DFT results

PbBa2F6 (Immm, no. 71) | HSE06 hybrid DFT | unit cell volume (18 atoms): 344.0 Å³
TiNb3Ge2C2 (P3m1) | r2SCAN meta-GGA | unit cell volume: 112.8 Å³ | number of formula units Z: 1 | volume per atom: 14.10 Å³